Formula	Space group	Case	Functional	Result
In2MgGeN4	#121	-	r²SCAN	isochoric specific heat at 298 K 0.382 J/(g K)
Li3Ag2Ge3	Pn-3m	electrons	HSE06 with spin–orbit coupling	highest power factor over relaxation time (300 K) 23 ×10¹⁰ W/(m K² s); highest power factor over relaxation time (600 K) 45 ×10¹⁰ W/(m K² s); highest power factor over relaxation time (900 K) 54 ×10¹⁰ W/(m K² s)
Ba2CrF6 (barium chromium fluoride)	#14	-	r2SCAN+U	mean Bader basin volume (Ba) 24.0 Å³; mean Bader basin volume (Cr) 10.3 Å³; mean Bader basin volume (F) 16.2 Å³
β-Mg2P2O7	-	(1 1 0) slab, terminated by 2 O over Mg, from the bulk band edges	r²SCAN	surface electron affinity 1.41 eV